formula	space group	method	remark	result
Re2GaCsO6	#123	RPBE	-	total spin moment per formula unit 0.34 μB
AlTiO3	#148	WC	other calculations of this phase find no net moment	total spin moment 1.0 μB per formula unit